Computed values

Ba3Ca4Sn4 in Immm
functional: r2SCAN+rVV10
total magnetic moment: 0.00 μB/formula unit